DFT results

- Sc5CoIr4 in P4/mmm: r2SCAN total magnetic moment per atom 0.04 μB per atom
- Al4C3 in P-3m1: r2SCAN total magnetic moment per atom 0.00 μB per atom
- Fe2Ge, thin film exposing the (10-10) face, about 11 Å thick, with Co for the outermost Fe: PBEsol total magnetic moment per atom 1.32 μB per atom
- PbMn15O4F24 in #8: r2SCAN+U total magnetic moment per atom 0.00 μB per atom
- HfTi5Fe4 in #123: r2SCAN total magnetic moment per atom 0.00 μB per atom
- MnFe2Si in Fm-3m: WC total magnetic moment per atom 0.75 μB per atom [experiment: saturation moment per atom = 0.6 μB (L2_1, 5 K, bulk, prepared at 900 C)]
- BaMn2Sn2 in I4/mmm, +2.25% shear strain between [100] and [001]: PBEsol+SOC total magnetic moment per atom 0.00 μB per atom
- PaTl2Po3 in #12: r2SCAN+rVV10 total magnetic moment per atom 0.17 μB per atom
- NiInGe in #11: r2SCAN total magnetic moment per atom 0.00 μB per atom
- CuNi3As8O16 in #21: r2SCAN total magnetic moment per atom 0.04 μB per atom
- Ba7W4O19 in #12: r2SCANh total magnetic moment per atom 0.00 μB per atom
- PuRhH4 in #63: r2SCAN total magnetic moment per atom 0.91 μB per atom
- SrMg8Cd3S12 in #1: r2SCANh total magnetic moment per atom 0.00 μB per atom
- Gd2ThP3 in #71: r2SCAN total magnetic moment per atom 0.00 μB per atom
- erbium aluminate (ErAlO3) in #62: r2SCAN (remark: 4f moments left out) total magnetic moment per atom 0.00 μB per atom
- Hf(SeO3)2 in R-3: r2SCAN+rVV10 total magnetic moment per atom 0.00 μB per atom
- CrRu4Al3 in #123: r2SCAN total magnetic moment per atom 0.00 μB per atom
- Ba4Cr2TaS9 in #150: r2SCAN total magnetic moment per atom 0.31 μB per atom
- RhB in P63/mmc: r2SCAN total magnetic moment per atom 0.00 μB per atom
- RbTlIrF6 in #163: r2SCAN total magnetic moment per atom 0.00 μB per atom
- Cs4RbNp3O12 in Immm: r2SCAN total magnetic moment per atom 0.00 μB per atom
- TiNb4C4 in #87: r2SCAN total magnetic moment per atom 0.00 μB per atom
- Ti4WIr3 in #123: r2SCAN total magnetic moment per atom 0.00 μB per atom
- TiTaNbCo in #216, on the lattice of TiTaMoCo: r2SCAN+SOC total magnetic moment per atom 0.10 μB per atom